First-principles data

Task: estimate the r²SCAN+rVV10+SOC result for $\mathrm{Se_{Sb}}$ in tetragonal RaCdSbF (P4/nmm, No. 129) (1 of 8 replaced) (remark: doubtful).
Answer: ΔE$_{sub}$ -0.67 eV

Task: estimate the PET-OMat-S (machine-learned potential) result for $\mathrm{Sb_{P}}$ (next to 3 Mo and 3 Ta) in hexagonal TaNbMo$_{4}$P$_{6}$ (P$\bar{6}$m2, No. 187) (1 of 18 replaced).
Answer: ΔE$_{sub}$ 2.65 eV

Q: What does r²SCAN give for $\mathrm{Cl_{S}}$ in tetragonal UOS (P4/nmm, No. 129) (1 of 8 replaced) (remark: doubtful: it includes the strain energy of another functional's geometry)?
A: The ΔE$_{sub}$ is -0.19 eV.

Q: What does HSE give for Br substituting for S (site 1 of 5) in Cs2Ba3Cu2Sb2S10 (P-1) (1 in 20)?
A: The ΔE$_{sub}$ is 0.23 eV.

Q: What does SevenNet-0 (machine-learned potential) give for $\mathrm{Bi_{Ba}}$ (10-fold site) in monoclinic BaIrO$_{3}$ (C2/c, No. 15) (1 of 6 replaced)?
A: The ΔE$_{sub}$ is 3.90 eV.

Task: estimate the BLYP result for $\mathrm{Te_{Br}}$ in hexagonal NaIBr$_{2}$ (P6$_{3}$/mmc, No. 194) (1 of 16 replaced) (remark: doubtful: it includes the strain energy of another functional's geometry).
Answer: ΔE$_{sub}$ 1.44 eV

Task: estimate the r²SCAN result for $\mathrm{Al_{Fe}}$ (site 1 of 2) in monoclinic Cs$_{7}$Fe$_{4}$F$_{15}$ (P2$_{1}$/c, No. 14) (1 of 8 replaced).
Answer: ΔE$_{sub}$ -3.10 eV

Task: estimate the LDA result for Ge substituting for Al (site 1 of 2) in Ga2AlAs3 (R3) (1 in 8) (remark: doubtful: it includes the strain energy of another functional's geometry).
Answer: ΔE$_{sub}$ 1.66 eV